First-principles data

| crystal | space group | theory | result |
|---|---|---|---|
| Ba₅Ca | Cmmm, #65 | r2SCAN meta-GGA | plasma energy 1.84 eV; rms band velocity at the Fermi level 3.00 ×10⁵ m/s; λ × ρ0 45.6 ×10⁻¹⁶ Ω m²; smallest principal plasma frequency 1.36 eV; maximum plasma energy ħω_p 2.07 eV; product of resistivity and electron mean free path along the most favourable axis 36.9 ×10⁻¹⁶ Ω m² |
| Ca8Ir2Pt | Cm | r2SCAN meta-GGA | plasma energy 2.28 eV; rms band velocity at the Fermi level 3.03 ×10⁵ m/s; λ × ρ0 30.4 ×10⁻¹⁶ Ω m²; smallest principal plasma frequency 2.07 eV; maximum plasma energy ħω_p 2.65 eV; product of resistivity and electron mean free path along the most favourable axis 23.8 ×10⁻¹⁶ Ω m² |
| Fe5Zn2Ga | I4/mmm | r2SCAN meta-GGA | plasma energy 4.83 eV; rms band velocity at the Fermi level 5.11 ×10⁵ m/s; λ × ρ0 13.4 ×10⁻¹⁶ Ω m²; smallest principal plasma frequency 4.82 eV; maximum plasma energy ħω_p 4.84 eV; product of resistivity and electron mean free path along the most favourable axis 13.3 ×10⁻¹⁶ Ω m² |
| Mg₂ZrPd | F4̄3m, #216 | r2SCAN meta-GGA | plasma energy 1.11 eV; rms band velocity at the Fermi level 2.49 ×10⁵ m/s; λ × ρ0 128 ×10⁻¹⁶ Ω m² |
| LaZrNi₂ | P4/mmm, #123 | r2SCAN meta-GGA | plasma energy 4.92 eV; rms band velocity at the Fermi level 4.40 ×10⁵ m/s; λ × ρ0 9.69 ×10⁻¹⁶ Ω m²; smallest principal plasma frequency 3.88 eV; maximum plasma energy ħω_p 5.36 eV; product of resistivity and electron mean free path along the most favourable axis 8.38 ×10⁻¹⁶ Ω m² |
| CrRuO₄ | I4₁md, #109 | r2SCAN+U | plasma energy 0.39 eV; rms band velocity at the Fermi level 1.10 ×10⁵ m/s; λ × ρ0 382 ×10⁻¹⁶ Ω m²; smallest principal plasma frequency 0.35 eV; maximum plasma energy ħω_p 0.41 eV; product of resistivity and electron mean free path along the most favourable axis 347 ×10⁻¹⁶ Ω m² |
| La₂MgSi₃ | Fmmm, #69 | r2SCAN meta-GGA | plasma energy 2.34 eV; rms band velocity at the Fermi level 4.24 ×10⁵ m/s; λ × ρ0 40.3 ×10⁻¹⁶ Ω m²; smallest principal plasma frequency 2.09 eV; maximum plasma energy ħω_p 2.65 eV; product of resistivity and electron mean free path along the most favourable axis 32.4 ×10⁻¹⁶ Ω m² |
| La₂YS₃ | P3̄m1, #164 | r2SCAN meta-GGA | plasma energy 5.39 eV; rms band velocity at the Fermi level 7.08 ×10⁵ m/s; λ × ρ0 12.8 ×10⁻¹⁶ Ω m²; smallest principal plasma frequency 5.24 eV; maximum plasma energy ħω_p 5.69 eV; product of resistivity and electron mean free path along the most favourable axis 11.8 ×10⁻¹⁶ Ω m² |
| LaCu5In7 | Imm2 | r2SCAN meta-GGA | plasma energy 4.69 eV; rms band velocity at the Fermi level 7.56 ×10⁵ m/s; λ × ρ0 18.1 ×10⁻¹⁶ Ω m²; smallest principal plasma frequency 4.54 eV; maximum plasma energy ħω_p 4.94 eV; product of resistivity and electron mean free path along the most favourable axis 16.0 ×10⁻¹⁶ Ω m² |
| B2 SmTl | - | r2SCAN meta-GGA | plasma energy 3.76 eV; rms band velocity at the Fermi level 4.84 ×10⁵ m/s; λ × ρ0 24.2 ×10⁻¹⁶ Ω m² |
| BaGe2Te4 | I4/m | r2SCAN+rVV10 | plasma energy 2.72 eV; rms band velocity at the Fermi level 6.01 ×10⁵ m/s; λ × ρ0 42.2 ×10⁻¹⁶ Ω m²; smallest principal plasma frequency 2.20 eV; maximum plasma energy ħω_p 3.55 eV; product of resistivity and electron mean free path along the most favourable axis 25.4 ×10⁻¹⁶ Ω m² |
| SrRh₄As₂ | P4₂/mnm, #136 | r2SCAN meta-GGA | plasma energy 3.88 eV; rms band velocity at the Fermi level 4.23 ×10⁵ m/s; λ × ρ0 14.3 ×10⁻¹⁶ Ω m²; smallest principal plasma frequency 2.78 eV; maximum plasma energy ħω_p 5.44 eV; product of resistivity and electron mean free path along the most favourable axis 7.29 ×10⁻¹⁶ Ω m² |
| Sc3Ru | Immm | r2SCAN meta-GGA | plasma energy 3.52 eV; rms band velocity at the Fermi level 3.39 ×10⁵ m/s; λ × ρ0 13.9 ×10⁻¹⁶ Ω m²; smallest principal plasma frequency 2.83 eV; maximum plasma energy ħω_p 3.95 eV; product of resistivity and electron mean free path along the most favourable axis 10.5 ×10⁻¹⁶ Ω m² |
| LaSc₃Ni₈ | P3m1, #156 | r2SCAN meta-GGA | plasma energy 2.35 eV; rms band velocity at the Fermi level 2.07 ×10⁵ m/s; λ × ρ0 20.4 ×10⁻¹⁶ Ω m²; smallest principal plasma frequency 1.99 eV; maximum plasma energy ħω_p 2.94 eV; product of resistivity and electron mean free path along the most favourable axis 13.7 ×10⁻¹⁶ Ω m² |
| ScIrIn5 | P4/mmm | r2SCAN meta-GGA | plasma energy 4.61 eV; rms band velocity at the Fermi level 7.38 ×10⁵ m/s; λ × ρ0 17.8 ×10⁻¹⁶ Ω m²; smallest principal plasma frequency 3.87 eV; maximum plasma energy ħω_p 4.94 eV; product of resistivity and electron mean free path along the most favourable axis 15.8 ×10⁻¹⁶ Ω m² |
| Ba7Tl3O2 | Cmmm | r2SCAN meta-GGA | plasma energy 1.81 eV; rms band velocity at the Fermi level 2.82 ×10⁵ m/s; λ × ρ0 45.7 ×10⁻¹⁶ Ω m²; smallest principal plasma frequency 1.25 eV; maximum plasma energy ħω_p 2.05 eV; product of resistivity and electron mean free path along the most favourable axis 36.0 ×10⁻¹⁶ Ω m² |
| CoAuTe₄ | C2/m, #12 | r2SCAN+rVV10 | plasma energy 3.81 eV; rms band velocity at the Fermi level 6.20 ×10⁵ m/s; λ × ρ0 23.4 ×10⁻¹⁶ Ω m²; smallest principal plasma frequency 2.08 eV; maximum plasma energy ħω_p 4.49 eV; product of resistivity and electron mean free path along the most favourable axis 17.8 ×10⁻¹⁶ Ω m² |
| Fe4Pd15Te | P4/mmm | r2SCAN meta-GGA | plasma energy 3.29 eV; rms band velocity at the Fermi level 3.14 ×10⁵ m/s; λ × ρ0 19.1 ×10⁻¹⁶ Ω m²; smallest principal plasma frequency 2.54 eV; maximum plasma energy ħω_p 3.61 eV; product of resistivity and electron mean free path along the most favourable axis 16.0 ×10⁻¹⁶ Ω m² |
| Mg₃HfZr₁₂ | P4/mmm, #123 | r2SCAN meta-GGA | plasma energy 2.41 eV; rms band velocity at the Fermi level 2.18 ×10⁵ m/s; λ × ρ0 20.2 ×10⁻¹⁶ Ω m²; smallest principal plasma frequency 2.02 eV; maximum plasma energy ħω_p 2.59 eV; product of resistivity and electron mean free path along the most favourable axis 17.0 ×10⁻¹⁶ Ω m² |
| Ca₂Mg₁₂Ga₇ | P3̄, #147 | r2SCAN meta-GGA | plasma energy 4.22 eV; rms band velocity at the Fermi level 6.39 ×10⁵ m/s; λ × ρ0 20.8 ×10⁻¹⁶ Ω m²; smallest principal plasma frequency 2.51 eV; maximum plasma energy ħω_p 6.40 eV; product of resistivity and electron mean free path along the most favourable axis 11.3 ×10⁻¹⁶ Ω m² |
| NiCu₂Ga₈ | C2/m, #12 | r2SCAN meta-GGA | plasma energy 7.10 eV; rms band velocity at the Fermi level 9.28 ×10⁵ m/s; λ × ρ0 9.72 ×10⁻¹⁶ Ω m²; smallest principal plasma frequency 6.24 eV; maximum plasma energy ħω_p 7.81 eV; product of resistivity and electron mean free path along the most favourable axis 7.98 ×10⁻¹⁶ Ω m² |
| Ti₂RhPdGa₂ | P6̄m2, #187 | r2SCAN meta-GGA | plasma energy 4.30 eV; rms band velocity at the Fermi level 4.64 ×10⁵ m/s; λ × ρ0 12.8 ×10⁻¹⁶ Ω m²; smallest principal plasma frequency 3.65 eV; maximum plasma energy ħω_p 5.38 eV; product of resistivity and electron mean free path along the most favourable axis 8.35 ×10⁻¹⁶ Ω m² |
| BaNiRhCu | R3m, #160 | r2SCAN meta-GGA | plasma energy 3.01 eV; rms band velocity at the Fermi level 4.06 ×10⁵ m/s; λ × ρ0 22.5 ×10⁻¹⁶ Ω m²; smallest principal plasma frequency 1.59 eV; maximum plasma energy ħω_p 3.51 eV; product of resistivity and electron mean free path along the most favourable axis 16.1 ×10⁻¹⁶ Ω m² |
| HfMnZn₁₁ | C2/m, #12 | r2SCAN meta-GGA | plasma energy 3.07 eV; rms band velocity at the Fermi level 4.73 ×10⁵ m/s; λ × ρ0 26.5 ×10⁻¹⁶ Ω m²; smallest principal plasma frequency 2.36 eV; maximum plasma energy ħω_p 3.92 eV; product of resistivity and electron mean free path along the most favourable axis 17.4 ×10⁻¹⁶ Ω m² |
| BaIrAuSb₂ | P4/nmm, #129 | r2SCAN+rVV10 | plasma energy 4.52 eV; rms band velocity at the Fermi level 7.11 ×10⁵ m/s; λ × ρ0 17.9 ×10⁻¹⁶ Ω m²; smallest principal plasma frequency 3.39 eV; maximum plasma energy ħω_p 4.99 eV; product of resistivity and electron mean free path along the most favourable axis 14.9 ×10⁻¹⁶ Ω m² |
| Y₅Sb₄Se | Immm, #71 | r2SCAN+rVV10 | plasma energy 3.16 eV; rms band velocity at the Fermi level 7.05 ×10⁵ m/s; λ × ρ0 35.7 ×10⁻¹⁶ Ω m²; smallest principal plasma frequency 2.94 eV; maximum plasma energy ħω_p 3.33 eV; product of resistivity and electron mean free path along the most favourable axis 32.9 ×10⁻¹⁶ Ω m² |
| Ca₂Ir₃PdAs₄ | P4̄m2, #115 | r2SCAN meta-GGA | plasma energy 3.82 eV; rms band velocity at the Fermi level 5.20 ×10⁵ m/s; λ × ρ0 18.0 ×10⁻¹⁶ Ω m²; smallest principal plasma frequency 2.14 eV; maximum plasma energy ħω_p 4.43 eV; product of resistivity and electron mean free path along the most favourable axis 13.5 ×10⁻¹⁶ Ω m² |
| Ca4IrAg | C2/c | r2SCAN meta-GGA | plasma energy 2.83 eV; rms band velocity at the Fermi level 4.07 ×10⁵ m/s; λ × ρ0 26.5 ×10⁻¹⁶ Ω m²; smallest principal plasma frequency 2.52 eV; maximum plasma energy ħω_p 3.33 eV; product of resistivity and electron mean free path along the most favourable axis 19.4 ×10⁻¹⁶ Ω m² |
| PuPd₅ | Cmmm, #65 | r2SCAN meta-GGA | plasma energy 3.55 eV; rms band velocity at the Fermi level 3.50 ×10⁵ m/s; λ × ρ0 19.1 ×10⁻¹⁶ Ω m²; smallest principal plasma frequency 3.16 eV; maximum plasma energy ħω_p 3.76 eV; product of resistivity and electron mean free path along the most favourable axis 16.2 ×10⁻¹⁶ Ω m² |
| CoPt₃Te₈ | C2/m, #12 | r2SCAN+rVV10 | plasma energy 3.44 eV; rms band velocity at the Fermi level 7.83 ×10⁵ m/s; λ × ρ0 35.4 ×10⁻¹⁶ Ω m²; smallest principal plasma frequency 2.93 eV; maximum plasma energy ħω_p 3.69 eV; product of resistivity and electron mean free path along the most favourable axis 31.9 ×10⁻¹⁶ Ω m² |
| Ba2N2I | C2/c | r2SCAN+rVV10 | plasma energy 1.18 eV; rms band velocity at the Fermi level 1.90 ×10⁵ m/s; λ × ρ0 90.3 ×10⁻¹⁶ Ω m²; smallest principal plasma frequency 0.19 eV; maximum plasma energy ħω_p 1.88 eV; product of resistivity and electron mean free path along the most favourable axis 39.3 ×10⁻¹⁶ Ω m² |
| SrPt₂Sb₂ | P4/nmm, #129 | r2SCAN meta-GGA | plasma energy 3.88 eV; rms band velocity at the Fermi level 5.27 ×10⁵ m/s; λ × ρ0 20.2 ×10⁻¹⁶ Ω m²; smallest principal plasma frequency 2.78 eV; maximum plasma energy ħω_p 4.32 eV; product of resistivity and electron mean free path along the most favourable axis 16.1 ×10⁻¹⁶ Ω m² |